## Y2RuAl4Ge2 (space group I4/mmm, no. 139)
r²SCAN results
plasma energy: 3.4 eV
root mean square Fermi speed: 0.48 ×10⁶ m/s
states of both spins at Fermi level: 0.36 per eV per atom
electron phonon coupling lambda: 0.40
transport electron phonon coupling: 0.39
phonon energy below which half of the transport coupling lies: 21 meV